Simulation summary

Crystal & Space group & Case & measured & Method & Remark & Result \\
\hline
chromium dioxide (CrO2) & C2/m, No. 12 & - & CrO2 (P42/mnm): Sommerfeld coefficient = 2.499 mJ/(mol K²) (fit including T^3/2 magnon term, specific heat), density = 4.8 g/cm³ (powder) & r2SCAN+U & - & E above hull 54 meV/atom; total DOS at the Fermi energy 0.17 per eV per atom; bare Sommerfeld coefficient 1.23 mJ/(mol K²); theoretical density 4.64 g/cc \\
Co5Ge3 & Cmmm & +1.2% biaxial strain in the (010) plane & - & PBEsol+DMFT & - & Sommerfeld coefficient γ 27.008 mJ/(mol K²) \\
CeTcPH & P4/nmm & - & - & r²SCAN & - & E above hull 19 meV/atom; atomisation energy per atom 4.93 eV per atom; total DOS at the Fermi energy 0.69 per eV per atom; bare Sommerfeld coefficient 6.52 mJ/(mol K²); theoretical density 7.11 g/cc \\
HfInRhRu & F$\bar{4}$3m, No. 216 & - & - & r²SCAN & - & E above hull 0.0 meV/atom; atomisation energy per atom 5.87 eV per atom; total DOS at the Fermi energy 0.10 per eV per atom; bare Sommerfeld coefficient 0.96 mJ/(mol K²); theoretical density 12.5 g/cc; ΔE$_{f}$ with SOC -0.750 eV per atom \\
BaLa4Ag5 & P4/mmm & - & - & r²SCAN & - & E above hull 20 meV/atom; atomisation energy per atom 3.46 eV per atom; total DOS at the Fermi energy 0.80 per eV per atom; bare Sommerfeld coefficient 18.8 mJ/(mol K²); theoretical density 7.09 g/cc \\
Sb$_{0.37}$Te$_{0.63}$ glass & - & - & - & r2SCAN+rVV10 & a learned potential made the glass & phonon entropy S$_{ph}$ (T = 300 K) 6.12 k_B per atom; zero-point energy 16.5 meV/atom \\
CoPt$_{9}$Sn$_{2}$ & P4/mmm, No. 123 & - & - & r²SCAN & - & E above hull 15 meV/atom; atomisation energy per atom 5.49 eV per atom; total DOS at the Fermi energy 0.59 per eV per atom; bare Sommerfeld coefficient 16.8 mJ/(mol K²); theoretical density 18.06 g/cc; ΔE$_{f}$ with SOC -0.258 eV per atom \\
Li3CdGa & P21/m & - & - & r²SCAN & - & E above hull 12 meV/atom; atomisation energy per atom 2.01 eV per atom; total DOS at the Fermi energy 0.24 per eV per atom; bare Sommerfeld coefficient 2.80 mJ/(mol K²); theoretical density 4.05 g/cc \\
AgPd$_{5}$Sc$_{3}$ & P6$_{3}$/mcm, No. 193 & - & - & r²SCAN & - & E above hull 35 meV/atom; atomisation energy per atom 4.73 eV per atom; total DOS at the Fermi energy 0.49 per eV per atom; bare Sommerfeld coefficient 10.44 mJ/(mol K²); theoretical density 8.45 g/cc \\
AgCu$_{2}$Y$_{2}$ & Cmmm, No. 65 & - & - & r²SCAN & - & E above hull 7 meV/atom; atomisation energy per atom 4.05 eV per atom; total DOS at the Fermi energy 0.67 per eV per atom; bare Sommerfeld coefficient 7.85 mJ/(mol K²); theoretical density 6.73 g/cc \\
AgO$_{6}$Se$_{2}$Sr & C2/c, No. 15 & - & - & r²SCAN & - & C$_{V}$ at 50 K 55 J/(mol K); C$_{V}$ at 100 K 109 J/(mol K); C$_{V}$ at 200 K 166 J/(mol K); C$_{V}$ at 298 K 197 J/(mol K); C$_{V}$ at 600 K 232 J/(mol K); C$_{V}$ at 1000 K 243 J/(mol K) \\
Ag$_{2}$FeLa$_{5}$ & Pbam, No. 55 & - & - & r²SCAN & - & E above hull 73 meV/atom; atomisation energy per atom 3.82 eV per atom; total DOS at the Fermi energy 0.82 per eV per atom; bare Sommerfeld coefficient 15.52 mJ/(mol K²); theoretical density 6.82 g/cc \\
TiCo3 & R-3m & (0001) surface, 6.1 Å film & - & PBEsol+DMFT & - & Sommerfeld coefficient γ 43.24 mJ/(mol K²) \\
Ir$_{3}$Sn$_{4}$ & R$\bar{3}$m, No. 166 & - & - & r²SCAN & - & E above hull 30 meV/atom; atomisation energy per atom 5.16 eV per atom; total DOS at the Fermi energy 0.38 per eV per atom; bare Sommerfeld coefficient 6.16 mJ/(mol K²); theoretical density 12.27 g/cc; ΔE$_{f}$ with SOC -0.224 eV per atom \\
PrRh2Ge2 & I4/mmm, tetragonal & - & - & r²SCAN & - & E above hull 0.0 meV/atom; total DOS at the Fermi energy 0.54 per eV per atom; bare Sommerfeld coefficient 6.40 mJ/(mol K²); theoretical density 8.94 g/cc \\
caesium hexafluorotitanate (Cs2TiF6) & P$\bar{3}$m1, No. 164 & - & - & r²SCAN & - & phonon entropy at 50 K 49.5 J/(mol K); phonon entropy at 100 K 117.0 J/(mol K); phonon entropy at 200 K 219.6 J/(mol K); phonon entropy at 298 K 293.4 J/(mol K); phonon entropy at 600 K 437.4 J/(mol K); phonon entropy at 1000 K 549.0 J/(mol K) \\
Mg$_{3}$Pd & P6$_{3}$cm, No. 185 & - & - & r²SCAN & - & E above hull 3 meV/atom; atomisation energy per atom 2.72 eV per atom; total DOS at the Fermi energy 0.46 per eV per atom; bare Sommerfeld coefficient 4.32 mJ/(mol K²); theoretical density 3.88 g/cc \\
Mg$_{3}$O$_{6}$W & R$\bar{3}$, No. 148 & - & - & r²SCAN & - & C$_{V}$ at 50 K 18 J/(mol K); C$_{V}$ at 100 K 64 J/(mol K); C$_{V}$ at 200 K 143 J/(mol K); C$_{V}$ at 298 K 185 J/(mol K); C$_{V}$ at 600 K 229 J/(mol K); C$_{V}$ at 1000 K 242 J/(mol K) \\
Ca$_{2}$CoIr & R3m, No. 160 & - & - & r2SCAN+rVV10 & - & E above hull 79 meV/atom; atomisation energy per atom 4.43 eV per atom; total DOS at the Fermi energy 0.44 per eV per atom; bare Sommerfeld coefficient 4.20 mJ/(mol K²); theoretical density 5.20 g/cc; ΔE$_{f}$ with SOC -0.164 eV per atom \\
Au$_{2}$HfMg & Fm$\bar{3}$m, No. 225 & - & - & PET-OMAD-S (machine-learned potential) & - & lowest optical-branch frequency at the BZ center (negative for an imaginary mode) 68.38 cm⁻¹; average linear thermal expansion coefficient at room temperature 12.21 10⁻⁶/K; mode-averaged Grüneisen parameter at room temperature 2.093; isobaric heat capacity at room temperature 98.24 J/(mol K); S_298.15 175.72 J/(mol K) \\
SiTe$_{3}$Y$_{4}$ & Cmmm, No. 65 & - & - & r2SCAN+rVV10 & - & E above hull 9 meV/atom; atomisation energy per atom 5.20 eV per atom; total DOS at the Fermi energy 0.39 per eV per atom; bare Sommerfeld coefficient 7.28 mJ/(mol K²); theoretical density 5.65 g/cc; ΔE$_{f}$ with SOC -1.484 eV per atom \\
MoCr2MnB4 & Pmm2 & - & - & r²SCAN & - & E above hull 35 meV/atom; atomisation energy per atom 5.50 eV per atom; total DOS at the Fermi energy 0.49 per eV per atom; bare Sommerfeld coefficient 9.20 mJ/(mol K²); theoretical density 6.94 g/cc \\
BiC$_{2}$Zr$_{3}$ & P6$_{3}$/mmc, No. 194 & - & - & r²SCAN & - & E above hull 0.0 meV/atom; atomisation energy per atom 6.62 eV per atom; total DOS at the Fermi energy 0.32 per eV per atom; bare Sommerfeld coefficient 4.50 mJ/(mol K²); theoretical density 8.33 g/cc; ΔE$_{f}$ with SOC -0.847 eV per atom \\
Al$_{2}$CuGaSc$_{4}$ & R$\bar{3}$m, No. 166 & - & - & r²SCAN & - & E above hull 73 meV/atom; atomisation energy per atom 4.20 eV per atom; total DOS at the Fermi energy 0.69 per eV per atom; bare Sommerfeld coefficient 13.04 mJ/(mol K²); theoretical density 4.08 g/cc \\
Hf$_{2}$Mg$_{2}$Rh$_{3}$ & R$\bar{3}$m, No. 166 & - & - & r²SCAN & - & E above hull 60 meV/atom; atomisation energy per atom 5.37 eV per atom; total DOS at the Fermi energy 0.52 per eV per atom; bare Sommerfeld coefficient 8.61 mJ/(mol K²); theoretical density 9.36 g/cc; ΔE$_{f}$ with SOC -0.729 eV per atom \\
NiPd$_{4}$Sn$_{3}$Sr$_{2}$ & P$\bar{4}$m2, No. 115 & - & - & r²SCAN & - & E above hull 90 meV/atom; atomisation energy per atom 4.02 eV per atom; total DOS at the Fermi energy 0.54 per eV per atom; bare Sommerfeld coefficient 12.8 mJ/(mol K²); theoretical density 7.66 g/cc; ΔE$_{f}$ with SOC -0.578 eV per atom \\
tungsten digermanide (WGe2) & I4/mmm, No. 139 & - & - & r²SCAN & - & S_298.15 93.03 J/(mol K) \\
Al$_{8}$FeOs$_{2}$Ru & Pm, No. 6 & - & - & PBEsol+DMFT & - & Sommerfeld coefficient γ 19.91 mJ/(mol K²) \\
MgNi$_{2}$Si$_{2}$ & - & thin film exposing the (100) face, about 11 Å thick (on the ordered crystal's own axes), with In for the outermost Mg & - & PBEsol+DMFT & - & Sommerfeld coefficient γ 5.935 mJ/(mol K²) \\
Gd$_{4}$O$_{12}$Zr$_{3}$ & P1, No. 1 & - & - & r²SCAN & - & C$_{V}$ at 50 K 61 J/(mol K); C$_{V}$ at 100 K 162 J/(mol K); C$_{V}$ at 200 K 306 J/(mol K); C$_{V}$ at 298 K 378 J/(mol K); C$_{V}$ at 600 K 445 J/(mol K); C$_{V}$ at 1000 K 464 J/(mol K) \\
Na$_{2}$O$_{3}$Ru & C2/c, No. 15 & - & - & r²SCAN & - & phonon entropy at 50 K 4.2 J/(mol K); phonon entropy at 100 K 22.2 J/(mol K); phonon entropy at 200 K 69.6 J/(mol K); phonon entropy at 298 K 112.2 J/(mol K); phonon entropy at 600 K 204.6 J/(mol K); phonon entropy at 1000 K 277.8 J/(mol K) \\
CuLa$_{3}$N & P4/mbm, No. 127 & - & - & r2SCAN+rVV10 & - & E above hull 75 meV/atom; atomisation energy per atom 4.97 eV per atom; total DOS at the Fermi energy 0.70 per eV per atom; bare Sommerfeld coefficient 8.30 mJ/(mol K²); theoretical density 6.66 g/cc \\